According to r2SCAN, a neutral O vacancy defect in bixbyite scandium oxide (O-rich) has an unrelaxed defect formation energy of 7.06 eV and a net magnetic moment change Δμ of 0.0 Bohr magnetons.
According to r²SCAN+rVV10, a neutral Li vacancy in Rb2LiVS4 (Fddd) (Li-rich) has an unrelaxed defect formation energy of 3.79 eV and a net magnetic moment change Δμ of 1 Bohr magnetons.
At the r2SCAN level, a neutral Ir vacancy defect in IrMg3 (P63/mmc, No. 194) (Ir-rich) shows an unrelaxed defect formation energy of 2.47 eV and a net magnetic moment change Δμ of 0.0 Bohr magnetons.
At the r2SCAN level, a neutral Y vacancy in Y5Sn3 (P63/mcm) (site 4d at 1/3 2/3 0, Y-rich) shows an unrelaxed defect formation energy of 2.45 eV.